According to r2SCAN, YBi<sub>2</sub>O<sub>4</sub>Cl [P4/mmm] has a volume of the unit cell of 134.0 Å³ and a number of formula units Z of 1. According to PBEsol, BaSrSbBr [R3m] has a volume of the unit cell (hexagonal axes) of 454.7 Å³ and a number of atoms in the cell of 12. At the r2SCAN+rVV10 level, HfPdNiCu [Pmmm] shows a unit cell volume (Z = 1) of 56.44 Å³ and a volume per atom of 14.11 Å³. At the r2SCAN level, TaSn<sub>2</sub> [Fddd] shows a cell volume (Z = 16) of 1073 Å³ and a volume per atom of 22.35 Å³.